Calculated properties

With DFT (r2SCAN), we obtain for RuRhSi2 (Cm) a unit cell volume of 102.2 Å³ and a number of formula units Z of 2.

With DFT (PBEsol), we obtain for bcc Fe (Im-3m) a unit cell volume of 21.59 Å³ and a number of atoms in the cell of 2.

With DFT (PBE), we obtain for Ga₂STe (R3̄m) a unit cell volume (hexagonal axes, 12 atoms) of 265.4 Å³.

With r2SCAN+rVV10, we obtain for O₅Tl₄W (I4) a unit cell volume of 353.2 Å³ and a number of atoms in the cell of 20.

Calculations on In₄Pd₁₅Y (P4/mmm) with DFT (r2SCAN) yield a unit cell volume of 324.6 Å³, a number of formula units Z of 1 and a volume per atom of 16.23 Å³.

Calculations on Al3Ag (Pm-3m) with PET-OMAD-S (machine-learned potential) yield a unit cell volume of 65.36 Å³ and a number of formula units Z of 1.

With r2SCAN+U, we obtain for Cu₂NiO₆Ta (P1) a unit cell volume of 104.3 Å³, a number of atoms in the cell of 10 and a volume per atom of 10.43 Å³.

Calculations on Y₂Ge₂O₇ (yttrium digermanate) (P2₁/c) with DFT (r2SCAN) yield a unit cell volume (Z = 4) of 616.4 Å³.

Calculations on CuPt-ordered AsIn₂Sb (R3m) with SevenNet-0 (machine-learned potential) yield a unit cell volume (hexagonal axes) of 396.4 Å³ and a number of formula units Z of 3.

Calculations on LiInSe2 (P-4m2) with optB88-vdW yield a unit cell volume (Z = 1) of 106.6 Å³.

With DFT (PBEsol), we obtain for Au₈Sc₂TiZr (I4/mmm) a unit cell volume (24 atoms) of 422.1 Å³.

Calculations on L12 Cu₃Pt with rMS-RPBEl yield a unit cell volume of 49.87 Å³ and a number of atoms in the cell of 4.

With DFT (LDA), we obtain for CaNbB4 (P6/mmm) a unit cell volume (6 atoms) of 60.17 Å³.

Calculations on PuSi (plutonium monosilicide) (Pm3̄m) with DFT (LDA) yield a unit cell volume of 37.81 Å³, a number of atoms in the cell of 2 and a volume per atom of 18.91 Å³.

Calculations on IO₆RhSr (P312) with DFT (PBEsol) yield a unit cell volume (Z = 1) of 125.7 Å³.

With r2SCAN+rVV10, we obtain for Ag₂S₂SeSi (Imm2) a unit cell volume (12 atoms) of 265.8 Å³ and a volume per atom of 22.15 Å³.

Calculations on Mg₂Pd₃Sb (P3̄m1) with DFT (r2SCAN) yield a unit cell volume (6 atoms) of 99.42 Å³.

With r2SCAN+D3(BJ), we obtain for C₄OS₅ (Pc) a unit cell volume of 360.9 Å³ and a number of formula units Z of 2.

With DFT (PBE), we obtain for HgSbS2 (R-3m) a unit cell volume (hexagonal axes) of 286.2 Å³ and a number of formula units Z of 3.

Calculations on AgCdCl₆In (P3̄1c) with r2SCAN+rVV10 yield a unit cell volume of 438.8 Å³ and a number of atoms in the cell of 18.

With rVV10, we obtain for C13H9BrN2O2S (P21/c) a unit cell volume (112 atoms) of 1203 Å³.

Calculations on CaP₂Sr (P6̄2m) with hybrid DFT (HSE06) yield a unit cell volume of 314.3 Å³, a number of formula units Z of 3 and a volume per atom of 26.19 Å³.

Calculations on PbFCl-type calcium hydride bromide with rev-vdW-DF2 yield a unit cell volume of 115.8 Å³ and a number of atoms in the cell of 6.

Calculations on Sn2Pb4C3Ge3 (P3m1) with DFT (PBE) yield a unit cell volume (12 atoms) of 288.3 Å³.

Calculations on GaHg₃La₄ (R3̄m) with r2SCAN+SOC yield a unit cell volume (hexagonal axes) of 692.4 Å³ and a number of formula units Z of 3.

With DFT (r2SCAN), we obtain for Al₃Mg (Pm3̄m) a unit cell volume (Z = 1) of 69.08 Å³.

With DFT (PBEsol), we obtain for InN₂Sc (R3m) a unit cell volume (hexagonal axes) of 177.1 Å³ and a number of formula units Z of 3.

With DFT (r2SCAN), we obtain for MgSe₂Zn (P3m1) a unit cell volume of 98.07 Å³ and a number of formula units Z of 1.

With rev-vdW-DF2, we obtain for AlCH (P4/nmm) a unit cell volume of 65.64 Å³ and a number of formula units Z of 2.

With DFT (r2SCAN), we obtain for As₅In₆N (P31m) a unit cell volume (12 atoms) of 309.8 Å³ and a volume per atom of 25.82 Å³.

Calculations on AlAs₃Ga₂ (P3̄m1) with GFN1-xTB (tight binding) yield a unit cell volume of 111.5 Å³ and a number of atoms in the cell of 6.

With SevenNet-l3i5 (machine-learned potential), we obtain for La₃Mg (Pm3̄m) a unit cell volume (Z = 1) of 134.8 Å³.